[r2SCAN+U] TlSr3Fe4O12 (space group Amm2, orthorhombic): unit cell volume (Z = 2) = 486.4 Å³
[r2SCAN+U] Li2SrUCl8 (space group Cmmm, orthorhombic): volume of the conventional unit cell (24 atoms) = 664.3 Å³
[r²SCAN] LaTlS2 (space group R-3m, rhombohedral): cell volume V (hexagonal axes, 12 atoms) = 353.0 Å³
[r²SCAN] LiVRuSi (space group F-43m, cubic): cell volume = 197.3 Å³, number of formula units Z = 4, volume per atom = 12.33 Å³
[MACE-MPA-0 (machine-learned potential)] Ba4O2TeSe (space group Amm2, orthorhombic): conventional cell volume (Z = 2) = 526.4 Å³
[r2SCAN+SOC] BaSr4 (space group R-3m, rhombohedral): cell volume (hexagonal axes) = 860.7 Å³, number of formula units Z = 3
[r²SCAN] BaLaInSiO6 (space group F-43m, cubic): unit cell volume (40 atoms) = 488.8 Å³, volume per atom = 12.22 Å³
[GGA-PBEsol] YAgSSe (space group P2_1, monoclinic): cell volume V = 177.7 Å³, number of formula units Z = 2